DFT results

r2SCAN predicts that monoclinic Y2HfZrN4 (space group P2/m) has an elastic constant C44 of 170 GPa, an elastic constant C55 of 168 GPa, an elastic constant C66 of 158 GPa, an elastic constant C15 of -15.1 GPa, an elastic constant C25 of 15.2 GPa and an elastic constant C35 of 0.1 GPa.

PBEsol predicts that tetragonal AuAlS2 (space group P42/m) has a static relative permittivity of 6.2.

r2SCAN predicts that cubic K2CaPbI6 (space group Fm-3m) has a median energy of optical transitions of 5.997 eV.

r2SCAN gives L12 TiIr3 (space group Pm-3m) (at 600 K) (remark: metallic, and in good metals electrons carry most of the heat; by r2SCAN, their part is 55 W/(m K) at 300 K; the lattice part leaves out scattering by electrons, so may be too high) a lattice thermal conductivity of 7.4 W/m·K, a kL (no isotope scattering) of 7.5 W/m·K, a κph with boundary scattering for 100 nm grains of 5.4 W/m·K, a thermal diffusivity α (lattice only) of 2.6 mm²/s, a CV of 2.86 MJ/(m³ K) and a heat-capacity-weighted anharmonic phonon linewidth as a percentage of frequency of 1.7.

r2SCAN gives monoclinic K3NaZn2Sn2 (space group Pm) an E_form of -0.23 eV atom⁻¹.

r2SCAN gives orthorhombic La5Ru2Pt2 (space group Cmce) a DOS at EF of 0.68 per eV per atom.

r2SCAN gives hexagonal Nb2FeAl3 (space group P63/mmc) (remark: metallic, and in good metals electrons carry most of the heat) a bulk/shear modulus ratio of 1.43, a P-wave velocity VP of 7.18 km/s, a transverse sound velocity of 4.31 km/s, a Debye-averaged speed of sound of 4.77 km/s, a Debye characteristic temperature of 575 K and a theoretical minimum κL of 1.4 W/m·K.

r2SCAN predicts that orthorhombic LaYRu2Zn (space group Imm2) has a bare Drude plasma energy of 3.67 eV, an unscreened plasma energy (minimum over polarisation directions) of 3.41 eV, an energy of the lowest-lying plasmon of 12.43 eV, an αs (opaque sample) of 42 %, a visible light transmittance of a 10 nm film of 23 % and a hyperbolic window width of 0.00 eV.